{"compound": "AcCrO4Br", "space_group": "No. 12", "method": "DFT-r2SCAN", "mean Bader charge on chromium atoms [e]": 2.22, "mean Bader charge on actinium atoms [e]": 2.37, "mean Bader charge on bromine atoms [e]": -0.71, "mean Bader charge on oxygen atoms [e]": -0.97}
{"compound": "ZnGaAlO4", "space_group": "No. 74", "method": "DFT-r2SCAN", "average linear coefficient of thermal expansion (CTE) at 100 K [10⁻⁶/K]": 1.5, "average linear coefficient of thermal expansion (CTE) at 200 K [10⁻⁶/K]": 4.4, "average linear coefficient of thermal expansion (CTE) at 300 K [10⁻⁶/K]": 6.3, "average linear coefficient of thermal expansion (CTE) at 400 K [10⁻⁶/K]": 7.2, "average linear coefficient of thermal expansion (CTE) at 500 K [10⁻⁶/K]": 7.8, "average linear coefficient of thermal expansion (CTE) at 700 K [10⁻⁶/K]": 8.3}